Computed values

Crystal, Symmetry, Functional, Result
Sc₅Ge₂Te₂, "Cmce, No. 64", r2SCAN, states at Fermi level with spin-orbit coupling 0.67 per eV per atom
Hf₂TiC₃, "P3̄m1, No. 164", r2SCAN, states at Fermi level with spin-orbit coupling 0.13 per eV per atom; cohesive energy with spin-orbit coupling 7.60 eV/atom